Calculated properties

compound, theory, remark, result, experiment
P21/c As2Se3(010) on Fm-3m PbSe(110), r²SCAN+rVV10 with HSE06 band edges, -, valence offset (film less substrate) -1.17 eV, -
F-43m ZnS(111)A on P-3m1 Nd2O3(0001), r²SCAN+rVV10 with HSE06 band edges, 4f levels left out, valence offset (film less substrate) 1.30 eV; conduction offset (film less substrate) -0.564 eV, -
P-3m1 HfS2(0001) on R-3 Te4O9(0001), r²SCAN+rVV10 with HSE06 band edges, -, valence offset (film less substrate) 0.781 eV; conduction offset (film less substrate) -0.993 eV, -
cubic Lu2O3(100) on a cubic CaO(100) substrate, r²SCAN+rVV10 with HSE06 band edges, -, valence offset (film less substrate) -0.26 eV; conduction offset (film less substrate) 0.14 eV, -
cubic CdTe(111)B on a hexagonal LaBr3(10-10) substrate, r²SCAN+rVV10 with HSE06 band edges, -, valence offset (film less substrate) 2.38 eV; conduction offset (film less substrate) -0.731 eV, -
F-43m InAs(110) on F-43m AlSb(110), r²SCAN+rVV10, -, valence offset (film less substrate) -0.25 eV, "the interface of InAs with AlSb: valence band offset = 0.11 eV (AlSb's edge is the higher, 300 K)"
hexagonal SrAs(10-10) on a tetragonal LaOCl(001) substrate, r²SCAN+rVV10 with HSE06 band edges, -, valence offset (film less substrate) 4.12 eV; conduction offset (film less substrate) -0.915 eV, -
"P-4m2 CdZnTe2(100) [zincblende (110)] on Fddd RuAl2(111), fit 2", r²SCAN+rVV10 with HSE06 band edges, -, valence offset (film less substrate) -0.796 eV; conduction offset (film less substrate) 0.139 eV, -
orthorhombic BiVO4(010) on a monoclinic AlGa3N4(010) [wurtzite (11-20)] substrate, r²SCAN+rVV10 with HSE06 band edges, -, valence offset (film less substrate) -0.580 eV; conduction offset (film less substrate) -0.763 eV, -
SiC(110) [F-43m] on a perovskite LaLuO3(001) substrate, r²SCAN+rVV10 with HSE06 band edges, -, valence offset (film less substrate) 2.05 eV; conduction offset (film less substrate) -2.28 eV, -
rock-salt LiF(100) on an orthorhombic RbO(011) substrate, r²SCAN+rVV10 with HSE06 band edges, -, valence offset (film less substrate) -6.57 eV; conduction offset (film less substrate) 1.78 eV, -
monoclinic Ga2O3(100) on a tetragonal Ba2SnO4(001) substrate, r²SCAN+rVV10 with HSE06 band edges, -, valence offset (film less substrate) -0.89 eV; conduction offset (film less substrate) -1.15 eV, -